Simulation summary

Compound & Space group & Functional & Cell volume V [Å³] & Number of formula units Z & Volume per atom [Å³] \\
\hline
MgScCu$_4$ & F$\bar{4}$3m & DFT-HSE06 & 356.1 & 4 & 14.84 \\